DFT results

We ran PBEsol on AgIr2Mg3 in P4/mmm and found that its unit cell volume (6 atoms) is 93.10 Å³ and its volume per atom is 15.52 Å³.
We ran r2SCAN on AlIr3V2 in P4/mmm and found that its unit cell volume (6 atoms) is 82.02 Å³.
We ran r2SCAN on Cs2RbScF6 in Fm-3m and found that its unit cell volume is 823.2 Å³ and its number of formula units Z is 4.
We ran r2SCAN on PbSnZrBa3O9 in P3m1 and found that its unit cell volume is 223.1 Å³ and its number of formula units Z is 1.
We ran r2SCAN on GeZr2O6 in Immm and found that its unit cell volume (Z = 2) is 186.6 Å³ and its volume per atom is 10.37 Å³.
When Zn2Ba3 in P4/mmm is calculated with r2SCAN, the unit cell volume is 398.7 Å³, the number of atoms in the cell is 10 and the volume per atom is 39.87 Å³.
When Ge5SiC2 in P3m1 is calculated with PET-OMAD-S (machine-learned potential), the unit cell volume is 131.9 Å³, the number of atoms in the cell is 8 and the volume per atom is 16.49 Å³.
When Ru4ZrSi2 in Pnma is calculated with r2SCAN, the unit cell volume (28 atoms) is 401.2 Å³.
When SnAg2SbSe4 in I4/mmm is calculated with r2SCAN+rVV10, the unit cell volume (16 atoms) is 369.6 Å³ and the volume per atom is 23.10 Å³.
We ran r2SCAN on Tc2Y2O7 in Fd-3m and found that its unit cell volume (Z = 8) is 1067 Å³.
When AuAgPt2 in R3m is calculated with r2SCAN, the unit cell volume (hexagonal axes) is 194.0 Å³, the number of atoms in the cell is 12 and the volume per atom is 16.17 Å³.
We ran PBE on Mg5Se2Te3 in R3m and found that its unit cell volume (hexagonal axes) is 938.6 Å³ and its number of formula units Z is 3.
When AgMg3Sb3 in P-6m2 is calculated with r2SCAN+rVV10, the unit cell volume is 167.3 Å³, the number of formula units Z is 1 and the volume per atom is 23.90 Å³.
We ran r2SCAN on ZrNbMo2Cr4C4 in I4mm and found that its unit cell volume (24 atoms) is 276.1 Å³ and its volume per atom is 11.50 Å³.
When CoZnF6 in R-3 is calculated with r2SCAN+U, the unit cell volume (hexagonal axes, 24 atoms) is 269.8 Å³.
We ran PBEsol on CsSbF6 in R-3 and found that its unit cell volume (hexagonal axes, Z = 3) is 438.7 Å³.
When BiInF6 in R-3 is calculated with PET-MAD-S 1.6 (machine-learned potential) (remark: doubtful: it relaxed to a cell whose proportions differ from the given one's by over 8%), the unit cell volume (hexagonal axes, 24 atoms) is 391.2 Å³ and the volume per atom is 16.30 Å³.
We ran PET-OMAD-S (machine-learned potential) on ordered Hf0.5Ti0.5Si2N4 in Pm and found that its unit cell volume is 165.4 Å³ and its number of atoms in the cell is 14.
We ran PBEsol on h-InYO3 and found that its unit cell volume (30 atoms) is 416.1 Å³.
We ran r2SCAN on AgTh2 in I4/mcm and found that its unit cell volume (Z = 4) is 336.5 Å³.
When Zn2CdSe3 in Cc is calculated with Stillinger-Weber (force field), the unit cell volume is 583.3 Å³ and the number of formula units Z is 4.
We ran r2SCAN+rVV10 on C18H42O2OsP2 in P-1 and found that its unit cell volume is 522.6 Å³ and its number of atoms in the cell is 65.
When CuAg2SiTe4 in I-42m is calculated with MACE-MPA-0 (machine-learned potential), the unit cell volume (16 atoms) is 477.0 Å³.
We ran PET-OMat-S (machine-learned potential) on MgPb5Te3Se3 in P4/mmm and found that its unit cell volume is 380.1 Å³ and its number of atoms in the cell is 12.
When TaScO3S in P2/c is calculated with r2SCAN+rVV10, the unit cell volume (48 atoms) is 639.8 Å³.
We ran WC on MgLaCu2Sb2 in P-3m1 and found that its unit cell volume (6 atoms) is 127.7 Å³.
When La2BaO2F4 in P-3m1 is calculated with r2SCAN+rVV10, the unit cell volume (Z = 1) is 151.7 Å³ and the volume per atom is 16.85 Å³.
When K4Ni3O6 in P1 is calculated with r2SCAN+U, the unit cell volume is 211.1 Å³ and the number of formula units Z is 1.
We ran PBE on TiMoN2 in P-3m1 and found that its unit cell volume (16 atoms) is 158.4 Å³ and its volume per atom is 9.903 Å³.
When SnAg3Mg4 in Im-3m is calculated with r2SCAN, the unit cell volume (Z = 2) is 307.7 Å³.
We ran r2SCAN on Co3Mn in P4/mmm and found that its unit cell volume (Z = 1) is 46.36 Å³.
We ran r2SCAN on PtCdAgZn in P4mm and found that its unit cell volume (Z = 1) is 66.91 Å³ and its volume per atom is 16.73 Å³.